crystal	symmetry	case	method	remark	result
B1 Fe1 O3	Pnma, orthorhombic	temperature: 300 K	r²SCAN+U	-	lattice thermal conductivity within one 100 nm grain (a) 7.6 W/(m K); lattice thermal conductivity within one 100 nm grain (b) 7.9 W/(m K); lattice thermal conductivity within one 100 nm grain (c) 7.1 W/(m K)
O3 Pt1 Zn1	R-3, rhombohedral	temperature: 600 K	r²SCAN	-	lattice thermal conductivity within one 100 nm grain (a) 4.8 W/(m K); lattice thermal conductivity within one 100 nm grain (b) 4.8 W/(m K); lattice thermal conductivity within one 100 nm grain (c) 2.7 W/(m K)
Ir1 Na3 O4	Cmmm, orthorhombic	temperature: 600 K	r²SCAN	-	lattice thermal conductivity within one 100 nm grain (a) 1.8 W/(m K); lattice thermal conductivity within one 100 nm grain (b) 1.9 W/(m K); lattice thermal conductivity within one 100 nm grain (c) 5.7 W/(m K)
Ag1 Cu1 O4 Sr2	P4/mmm, tetragonal	temperature: 300 K	r²SCAN	metallic, and in good metals electrons carry most of the heat; the lattice part leaves out scattering by electrons, so may be too high	lattice thermal conductivity within one 100 nm grain (a) 4.1 W/(m K); lattice thermal conductivity within one 100 nm grain (b) 4.1 W/(m K); lattice thermal conductivity within one 100 nm grain (c) 3.6 W/(m K)
double perovskite Sr2NiMoO6	I4/m, tetragonal	temperature: 600 K	r²SCAN+U	-	lattice thermal conductivity within one 100 nm grain (a) 1.4 W/(m K); lattice thermal conductivity within one 100 nm grain (b) 1.4 W/(m K); lattice thermal conductivity within one 100 nm grain (c) 1.7 W/(m K)
Ge1 Se6 Si2	C2/c, monoclinic	temperature: 600 K	r²SCAN+rVV10	-	lattice thermal conductivity within one 100 nm grain (a) 0.89 W/(m K); lattice thermal conductivity within one 100 nm grain (b) 0.74 W/(m K); lattice thermal conductivity within one 100 nm grain (c) 0.71 W/(m K)
SrAlSiH	P3m1	at 600 K	r²SCAN	-	lattice thermal conductivity within one 100 nm grain (a) 4.0 W/(m K); lattice thermal conductivity within one 100 nm grain (b) 4.0 W/(m K); lattice thermal conductivity within one 100 nm grain (c) 2.1 W/(m K)
Cu1 La1 Mn1 Se3	P21/m, monoclinic	temperature: 300 K	r²SCAN	-	lattice thermal conductivity within one 100 nm grain (a) 0.77 W/(m K); lattice thermal conductivity within one 100 nm grain (b) 1.5 W/(m K); lattice thermal conductivity within one 100 nm grain (c) 0.93 W/(m K)
MgAl2TeS6	C2/c	at 300 K	r²SCAN	-	lattice thermal conductivity within one 100 nm grain (a) 1.7 W/(m K); lattice thermal conductivity within one 100 nm grain (b) 1.4 W/(m K); lattice thermal conductivity within one 100 nm grain (c) 2.5 W/(m K)
Al2 Cr1 In1 S6	C2/c, monoclinic	temperature: 300 K	r²SCAN	-	lattice thermal conductivity within one 100 nm grain (a) 2.0 W/(m K); lattice thermal conductivity within one 100 nm grain (b) 2.0 W/(m K); lattice thermal conductivity within one 100 nm grain (c) 2.7 W/(m K)
BeGeN2	I-42d	at 600 K	r²SCAN	-	lattice thermal conductivity within one 100 nm grain (a) 16 W/(m K); lattice thermal conductivity within one 100 nm grain (b) 16 W/(m K); lattice thermal conductivity within one 100 nm grain (c) 18 W/(m K)
Ga1 In1 Te4 Zn1	I-4, tetragonal	temperature: 300 K	r²SCAN+rVV10	-	lattice thermal conductivity within one 100 nm grain (a) 2.8 W/(m K); lattice thermal conductivity within one 100 nm grain (b) 2.8 W/(m K); lattice thermal conductivity within one 100 nm grain (c) 1.9 W/(m K)
O12 P4 Rb1 Sm1	C2/c, monoclinic	temperature: 300 K	r²SCAN	-	lattice thermal conductivity within one 100 nm grain (a) 1.3 W/(m K); lattice thermal conductivity within one 100 nm grain (b) 1.2 W/(m K); lattice thermal conductivity within one 100 nm grain (c) 1.0 W/(m K)
Cu2 Fe1 S4 Si1	Pmn21, orthorhombic	temperature: 600 K	r²SCAN	-	lattice thermal conductivity within one 100 nm grain (a) 1.6 W/(m K); lattice thermal conductivity within one 100 nm grain (b) 1.6 W/(m K); lattice thermal conductivity within one 100 nm grain (c) 1.8 W/(m K)
ordered MgSe0.5S0.5	I-42d, tetragonal	temperature: 300 K	r²SCAN	-	lattice thermal conductivity within one 100 nm grain (a) 7.0 W/(m K); lattice thermal conductivity within one 100 nm grain (b) 7.0 W/(m K); lattice thermal conductivity within one 100 nm grain (c) 6.8 W/(m K)
F1 Mn1 O1	Imma, orthorhombic	temperature: 300 K	r²SCAN+U	-	lattice thermal conductivity within one 100 nm grain (a) 14 W/(m K); lattice thermal conductivity within one 100 nm grain (b) 3.4 W/(m K); lattice thermal conductivity within one 100 nm grain (c) 5.1 W/(m K)
F6 Pd1 Si1	R-3, rhombohedral	temperature: 600 K	r²SCAN	-	lattice thermal conductivity within one 100 nm grain (a) 2.6 W/(m K); lattice thermal conductivity within one 100 nm grain (b) 2.6 W/(m K); lattice thermal conductivity within one 100 nm grain (c) 3.2 W/(m K)
B2 C2 Mg1	Pnnm, orthorhombic	temperature: 600 K	r²SCAN	-	lattice thermal conductivity within one 100 nm grain (a) 29 W/(m K); lattice thermal conductivity within one 100 nm grain (b) 4.2 W/(m K); lattice thermal conductivity within one 100 nm grain (c) 42 W/(m K)
B1 Na1 O8 S2	P2/c, monoclinic	temperature: 300 K	r²SCAN	-	lattice thermal conductivity within one 100 nm grain (b) 0.79 W/(m K)
Ca1 F4 Mg1	C2/c, monoclinic	temperature: 600 K	r²SCAN	-	lattice thermal conductivity within one 100 nm grain (a) 2.6 W/(m K); lattice thermal conductivity within one 100 nm grain (b) 2.0 W/(m K); lattice thermal conductivity within one 100 nm grain (c) 2.6 W/(m K)
Ba3 O9 Sb2 Sr1	P-1, triclinic	temperature: 300 K	r²SCAN	-	lattice thermal conductivity within one 100 nm grain (a) 0.74 W/(m K); lattice thermal conductivity within one 100 nm grain (b) 0.76 W/(m K); lattice thermal conductivity within one 100 nm grain (c) 0.78 W/(m K)
Fe1 Nb2 Ni1 Sn2	I-42d, tetragonal	temperature: 300 K	r²SCAN	-	lattice thermal conductivity within one 100 nm grain (a) 10 W/(m K); lattice thermal conductivity within one 100 nm grain (b) 10 W/(m K); lattice thermal conductivity within one 100 nm grain (c) 9.7 W/(m K)
TlSrVO4	P212121	at 300 K	r²SCAN	-	lattice thermal conductivity within one 100 nm grain (a) 0.83 W/(m K); lattice thermal conductivity within one 100 nm grain (b) 0.85 W/(m K); lattice thermal conductivity within one 100 nm grain (c) 0.73 W/(m K)
O3 S1 Zn4	I-42m, tetragonal	temperature: 300 K	r²SCAN	-	lattice thermal conductivity within one 100 nm grain (a) 10 W/(m K); lattice thermal conductivity within one 100 nm grain (b) 10 W/(m K); lattice thermal conductivity within one 100 nm grain (c) 9.1 W/(m K)